Calculated properties

RPBE gives the (001) surface of SrLaSiO3N in Pnma an Ead of H using RPBE of 0.78 eV, a H2O adsorption energy (RPBE) of -0.52 eV and a RPBE ΔΔE_ads (H − H2O) of 1.30 eV.
RPBE gives a (100)-oriented surface of Au3Ge2P4 in C2/c (slab: large) an Ead of H using RPBE of -0.37 eV, an Ead of Cl using RPBE of -1.00 eV and a DFT-RPBE ΔΔE_ads(H − Cl) of 0.63 eV.